formula, symmetry, case, functional, result
CaNiF6, R-3, +3.6% biaxial strain parallel to (11-20), HSE06, lattice constant c 14.48 Å; density 3.050 g/cm³; mean distance to the nearest neighbour 1.837 Å; shortest distance from Ca to its first shell of neighbours 2.290 Å; longest distance from Ca to its first shell of neighbours 2.324 Å; strain normal to the (11-20) plane -1.006 %
FrTl(SeO4)2, R-3, -, r2SCAN, mean Bader basin volume (Fr) 42.0 Å³; mean Bader basin volume (Tl) 15.3 Å³; mean Bader basin volume (Se) 8.6 Å³; mean Bader basin volume (O) 17.0 Å³